Simulation summary

open-framework elemental silicon (Si24) (space group Cmcm), applied [010]–[100] shear of +3.38%; N12; calculated band-gap energy 0.52 eV; vs lab value: unstrained Si (Si24, Cmcm): band gap = 1.35 eV (quasi-direct)
Tl4AgPu3S8 (space group R-3m); HSE06; calculated band-gap energy 0.00 eV
CaBPO5 (space group P3121); HSE06; calculated band-gap energy 7.38 eV
BaSbAs (space group Amm2); HSE06; calculated band-gap energy 0.00 eV
MnFeNi₄Ga₂ (space group P4/mmm); AM05; calculated band-gap energy 0.00 eV
CsKSF6 (space group P312), on the lattice of CsKSeF6; DD-RSH-CAM; calculated band-gap energy 8.42 eV
KTlH₂F₄ (space group I422); HSE06; calculated band-gap energy 5.94 eV
Mg₂HfZrN₄ (space group P2/m); HISS+SOC; calculated band-gap energy 2.64 eV
Ca₂Au₂Al (space group C2/c), (100) face, 19.7 Å thick; r2SCAN; calculated band-gap energy 0.00 eV
BaAgZrF₇ (space group Pnma); r2SCAN; calculated band-gap energy 4.04 eV
LiCdNp₂O₈ (space group C2/m); r2SCAN; calculated band-gap energy 0.00 eV
CsDy(SO₄)₂ (space group P3̄); HSE06 (remark: 4f levels left out); calculated band-gap energy 7.59 eV
Mg2As2O7 (space group C2/m), at 15 GPa; PBEsol0; calculated band-gap energy 7.01 eV
Y₄In₃SnN₄ (space group P4/nmm); r2SCAN; calculated band-gap energy 0.00 eV
BaNb₅O₈ (space group P4/m); r²SCAN+SOC; calculated band-gap energy 0.00 eV
RbLiCdF₆ (space group P312); HISS (remark: doubtful: a missing or small moment may come from starting with too little spin, or none); calculated band-gap energy 0.00 eV